Simulation summary

* intermetallic VCoGa$_2$ (space group P4/mmm): r²SCAN principal EFG component V$_{zz}$ at the V site 3.47 ×10²¹ V/m², asymmetry parameter η of the V EFG tensor 0.03, abs(C$_Q$) for V 4.36 MHz, V NQR frequency ν$_{NQR}$ (highest line) 0.934 MHz, principal EFG component V$_{zz}$ at the Co site 3.93 ×10²¹ V/m², asymmetry parameter η of the Co EFG tensor 0.25
* BaPt2P2 (space group P4/nmm): r²SCAN principal EFG component V$_{zz}$ at the Ba site -5.32 ×10²¹ V/m², asymmetry parameter η of the Ba EFG tensor 0.00, abs(C$_Q$) for Ba 30.3 MHz, Ba NQR frequency ν$_{NQR}$ (highest line) 15.2 MHz
* Ir2MnAl (space group P4/mmm): r²SCAN principal EFG component V$_{zz}$ at the Mn site 0.98 ×10²¹ V/m², asymmetry parameter η of the Mn EFG tensor 0.22, abs(C$_Q$) for Mn 7.83 MHz, Mn NQR frequency ν$_{NQR}$ (highest line) 2.33 MHz, principal EFG component V$_{zz}$ at the Al site -0.49 ×10²¹ V/m², asymmetry parameter η of the Al EFG tensor 0.09
* intermetallic Pd$_4$CuAg (space group P4/mmm): r²SCAN principal EFG component V$_{zz}$ at the Cu site -0.54 ×10²¹ V/m², asymmetry parameter η of the Cu EFG tensor 0.00, abs(C$_Q$) for Cu 2.85 MHz, Cu NQR frequency ν$_{NQR}$ (highest line) 1.43 MHz, principal EFG component V$_{zz}$ at the Ag site -1.55 ×10²¹ V/m², asymmetry parameter η of the Ag EFG tensor 0.00
* ZrNbNi6 (space group P-6m2): r²SCAN principal EFG component V$_{zz}$ at the Zr site -4.95 ×10²¹ V/m², asymmetry parameter η of the Zr EFG tensor 0.00, abs(C$_Q$) for Zr 21.1 MHz, Zr NQR frequency ν$_{NQR}$ (highest line) 6.32 MHz, principal EFG component V$_{zz}$ at the Nb site -6.02 ×10²¹ V/m², asymmetry parameter η of the Nb EFG tensor 0.00
* C$_{17}$H$_{12}$Cl$_5$N$_4$Re (space group P$\bar{1}$): r2SCAN+rVV10 principal EFG component V$_{zz}$ at the Re site 21.0 ×10²¹ V/m², asymmetry parameter η of the Re EFG tensor 0.17, abs(C$_Q$) for Re 984 MHz, Re NQR frequency ν$_{NQR}$ (highest line) 293 MHz
* Y$_2$Zn$_2$Se (yttrium zinc selenide) (space group R$\bar{3}$m): r²SCAN principal EFG component V$_{zz}$ at the Se site -2.30 ×10²¹ V/m², asymmetry parameter η of the Se EFG tensor 0.00
* FeTa2O6 (space group P42/mnm): r2SCAN+U principal EFG component V$_{zz}$ at the Fe site 17.4 ×10²¹ V/m², asymmetry parameter η of the Fe EFG tensor 0.29, principal EFG component V$_{zz}$ at the Ta site 7.27 ×10²¹ V/m², asymmetry parameter η of the Ta EFG tensor 0.05, abs(C$_Q$) for Ta 557 MHz, Ta NQR frequency ν$_{NQR}$ (highest line) 119 MHz